DFT results

## ordered Hf1.5Zr0.5NbAl (Pm)
r2SCAN, quasi-harmonic to first order results
mean linear thermal expansion at 300 K by r2SCAN: 7.9 10⁻⁶/K
mean linear thermal expansion from 300 to 1000 K by r2SCAN: 8.4 10⁻⁶/K
mean Grüneisen parameter at 300 K by r2SCAN: 1.41
thermal pressure coefficient at 300 K by r2SCAN: 2.89 MPa/K